Simulation summary

WVCN (R3m) / PBEsol / volume of the conventional unit cell (hexagonal axes) 115.7 Å³ / number of formula units Z 3
Ag2RhMg3 (P-3m1) / PBEsol / volume of the conventional unit cell 197.9 Å³ / number of atoms in the cell 12 / volume per atom 16.49 Å³
Cd3Hg2Te5 (Imm2) / PBEsol / volume of the conventional unit cell 686.1 Å³ / number of formula units Z 2 / volume per atom 34.31 Å³
In2TaNbO8 (P2) / PET-OMAD-S (machine-learned potential) / volume of the conventional unit cell 144.9 Å³ / number of formula units Z 1
Au4K4Se2TeS (Imm2) / HSE06 / volume of the conventional unit cell 776.0 Å³ / number of formula units Z 2 / volume per atom 32.33 Å³
Ga4SbP3 (P-43m) / PBEsol / volume of the conventional unit cell 176.2 Å³ / number of formula units Z 1
Cr2RbF6 (P212121) / r2SCAN+U / volume of the conventional unit cell 611.6 Å³ / number of atoms in the cell 36
Mg8AgLu2LiS12 (P1) / r2SCAN / volume of the conventional unit cell (Z = 1) 440.9 Å³
MoP (Cmcm) / HSE06 / volume of the conventional unit cell 109.4 Å³ / number of formula units Z 4 / volume per atom 13.68 Å³
K3Al4(PO4)2F9 (P21/m) / r2SCAN / volume of the conventional unit cell (52 atoms) 653.1 Å³
TeO3 (Pnnm) / optB86b-vdW / volume of the conventional unit cell 193.3 Å³ / number of formula units Z 4
AuNi2F6 (C2/m) / r2SCAN+U / volume of the conventional unit cell (18 atoms) 231.8 Å³
Y6Sb3TeSe2 (C2/m) / r2SCAN+rVV10 / volume of the conventional unit cell 659.5 Å³ / number of atoms in the cell 24
AlN (P4332) / r2SCAN / volume of the conventional unit cell (Z = 4) 129.9 Å³ / volume per atom 16.24 Å³
CoTi (R-3m) / MACE-MPA-0 (machine-learned potential) / volume of the conventional unit cell (hexagonal axes) 80.56 Å³ / number of atoms in the cell 6
Cd2Mg2STe3 (Pmm2) / PBEsol / volume of the conventional unit cell (8 atoms) 247.3 Å³
NiPt3 (P4/mmm) / EAM (force field) (remark: not the ground state) / volume of the conventional unit cell 55.40 Å³ / number of formula units Z 1 / volume per atom 13.85 Å³
Pt2Br3F5 (P21) / rev-vdW-DF2 / volume of the conventional unit cell (20 atoms) 371.8 Å³ / volume per atom 18.59 Å³
AgCu2I2Br2 (Cmm2) / PET-OMat-S (machine-learned potential) / volume of the conventional unit cell 427.4 Å³ / number of formula units Z 2 / volume per atom 30.53 Å³
PbRuO3 (I4/mcm) / PBEsol / volume of the conventional unit cell 241.3 Å³ / number of atoms in the cell 20
(C12H14N2)Cl2 (P-1) / r2SCAN+rVV10 / volume of the conventional unit cell (Z = 1) 291.6 Å³
AlIr2Ge2 (P-3m1) / PBEsol / volume of the conventional unit cell (Z = 1) 78.85 Å³ / volume per atom 15.77 Å³
FeV2O5 (P-1) / r2SCAN+U / volume of the conventional unit cell (Z = 2) 194.7 Å³
TiV2Ir (P42/mmc) / PET-OMat-S (machine-learned potential) / volume of the conventional unit cell (Z = 2) 114.5 Å³ / volume per atom 14.32 Å³
RuO2 (P42/mnm) / LDA / volume of the conventional unit cell 60.43 Å³ / number of formula units Z 2
CuPd5Re2 (I4/mmm) / PBEsol / volume of the conventional unit cell 226.0 Å³ / number of atoms in the cell 16
BeCaLi2N2 (P-421m) / r2SCAN / volume of the conventional unit cell (12 atoms) 145.2 Å³ / volume per atom 12.10 Å³
LaY2NpO8 (P2/m) / r2SCAN / volume of the conventional unit cell 158.6 Å³ / number of formula units Z 1 / volume per atom 13.22 Å³
CaCs2H4 (I4/mmm) / r2SCAN / volume of the conventional unit cell 327.8 Å³ / number of formula units Z 2
C5Cl3BrOS (P21/c) / r2SCAN+D3(BJ) / volume of the conventional unit cell (Z = 4) 872.5 Å³
ZnAg2Ti (I4/mmm) / PBEsol / volume of the conventional unit cell 125.7 Å³ / number of formula units Z 2 / volume per atom 15.72 Å³
BaSeP2O8 (C2/m) / r2SCAN / volume of the conventional unit cell (Z = 2) 332.0 Å³